DFT results

## CoPtZrSi₂ (space group F222)
DFT (PBEsol) results
density of states within about 0.4 eV of the Fermi level: 0.584 states/eV per atom

## K₄Tl₄Al₆Si₆O₂₄ClF (111) surface (space group P23)
DFT (r2SCAN) results
surface energy: 1.12 J/m²

## Sc₂Ir₃Zn (10-10) surface (space group P-3m1), 11.5 Å thick
r2SCAN+SOC results
surface energy: 2.23 J/m²

## Li₂VO(P₂O₇) (space group P2₁/c)
r2SCAN+U results
energy above hull: 33 meV/atom
density: 2.97 g/cm³

## CaInBi (space group Cmcm)
hybrid DFT (HSE06) results
calculated band gap: 0.00 eV

## AgZnFeF₆ (space group P-31c)
hybrid DFT (HSE06) results
electronic permittivity: 2.44
refractive index: 1.56
birefringence: 0.045
reflectance below the gap: 0.048
electronic polarisability: 9.58 Å³ per formula unit

## Ba2MgAg4Sn3 (space group P-4m2), 119Sn Mössbauer spectrum
DFT (r2SCAN) results
mean isomer shift against CaSnO3 or SnO2: 1.96 mm/s

## Cs₃Cd₂Br₅Cl₂ (space group I4/mmm)
r2SCAN+rVV10 results
nearest neighbours (Cd–Cl): 2.57 Å
nearest neighbours (Cd–Br): 2.75 Å
nearest neighbours (Cs–Cl): 3.41 Å
nearest neighbours (Cs–Br): 3.67 Å